DFT results

We ran DFT-r2SCAN on Mg₄TiNb₃N₈ in R-3m, no. 166 and found that its mean Bader basin volume (Mg) is 4.6 Å³, its mean Bader basin volume (Ti) is 7.7 Å³, its mean Bader basin volume (Nb) is 10.2 Å³ and its mean Bader basin volume (N) is 13.5 Å³.
When Al3BC3 in P63cm is calculated with DFT-r2SCAN, the mean Bader basin volume (Al) is 4.4 Å³, the mean Bader basin volume (B) is 3.9 Å³ and the mean Bader basin volume (C) is 20.9 Å³.
When K3NaTl2Cl6 in C2/m is calculated with r²SCAN+rVV10, the mean Bader basin volume (K) is 21.1 Å³, the mean Bader basin volume (Na) is 10.2 Å³, the mean Bader basin volume (Tl) is 31.8 Å³ and the mean Bader basin volume (Cl) is 36.3 Å³.
We ran DFT-r2SCAN on Ti4AuC2S in P-6m2 and found that its mean Bader basin volume (Ti) is 9.0 Å³, its mean Bader basin volume (Au) is 24.4 Å³, its mean Bader basin volume (C) is 13.4 Å³ and its mean Bader basin volume (S) is 18.4 Å³.